DFT results

[PBEsol] Ta2NbCN2 (space group Amm2, orthorhombic): ΔE_f = -1.01 eV/atom
[PBEsol] NaHF2 (space group R-3m, rhombohedral): ΔE_f = -2.29 eV/atom; vs measured: formation enthalpy = -216.6 kcal/mol (298 K)
[PBEsol] Bi2CdS4 (space group Fd-3m, cubic): ΔE_f = -0.43 eV/atom
[r²SCAN] Tc2ZnSi2 (space group I4/mmm, tetragonal): ΔE_f = -0.37 eV/atom
[r²SCAN] Cs2S2O6 (space group P63mc, hexagonal): ΔE_f = -1.78 eV/atom
[r2SCAN+rVV10] RbGaSb2 (space group P21/m, monoclinic): ΔE_f = -0.34 eV/atom
[r2SCAN+rVV10] Cs3Bi (space group Fm-3m, cubic): ΔE_f = -0.54 eV/atom
[PBE] YZrSi2 (space group P21/m, monoclinic): ΔE_f = -0.88 eV/atom
[r²SCAN] TaSbO4 (space group C2/c, monoclinic): ΔE_f = -2.42 eV/atom
[PBE] KCrI3 (space group Pnma, orthorhombic): ΔE_f = -0.74 eV/atom
[r2SCAN+rVV10] Mg2Os(CN)6 (space group Immm, orthorhombic): ΔE_f = -0.21 eV/atom
[r2SCAN+D4] HfP2O6F2 (space group P-3m1, trigonal): ΔE_f = -3.00 eV/atom